r²SCAN predicts that ErCuSn (space group P63/mmc) (remark: 4f levels left out) has an energy above the convex hull of 80 meV atom⁻¹, a total DOS at the Fermi energy of 0.28 per eV per atom, a bare Sommerfeld coefficient of 2.01 mJ/(mol K²), a mass per unit volume of 9.17 g/cm3 and a formation energy with SOC of -0.603 eV/atom.

r²SCAN gives U$_2$Co$_3$BeSi$_4$ (space group P$\bar{4}$m2) an energy above the convex hull of 56 meV atom⁻¹, a cohesive energy (E$_{coh}$) of 5.25 eV/atom, a total DOS at the Fermi energy of 0.59 per eV per atom, a bare Sommerfeld coefficient of 14.0 mJ/(mol K²), a mass per unit volume of 8.95 g/cm3 and a formation energy with SOC of -0.513 eV/atom.